First-principles data

We ran rev-vdW-DF2 on Cs2AgZn2 [R-3m] and found that its net moment is 0.00 μB/formula unit.

We ran r²SCAN on Nd3TaN4 [C2/c] (remark: 4f moments left out) and found that its total spin moment per formula unit is 0.00 μB.

When Sc2Hf2ZrSi3 [Cmcm] is calculated with r²SCAN, the magnetic moment is 0.00 μB per formula unit.

When MgZrPt [F-43m] is calculated with GGA-PBEsol, the total spin moment per formula unit is 0.54 μB.

When Sn3VS7Te [P3m1] is calculated with LDA (remark: another spin order may be lower), the net magnetic moment is 1.15 μB/formula unit.

When Rb5Np2O8(O2)2 [C2/m] is calculated with r²SCAN, the total magnetic moment per formula unit is 1.00 μB.

When cobalt germanide (Co3Ge2) [P-6m2] is calculated with optB88-vdW (remark: other calculations of this phase find no net moment), the magnetic moment per formula unit is 1.80 μB.

We ran r²SCAN+U+rVV10 on rubidium lead manganese iodide (Rb2PbMnI6) [R-3] and found that its total spin moment is 0.00 μB/formula unit.

We ran r²SCAN on intermetallic Li2EuCu2 [I4/mmm] and found that its magnetic moment is 7.24 μB/formula unit.

We ran LDA on intermetallic CrFe4Rh [F-43m] (remark: doubtful) and found that its net magnetic moment is 5.00 μB/formula unit.

We ran GGA-PBE on KFeAlH6 [F-43m] and found that its net moment is 0.00 μB/formula unit.

We ran r²SCAN on Sr4(CN2)N2 [Pnma] and found that its total magnetic moment is 0.00 μB per formula unit.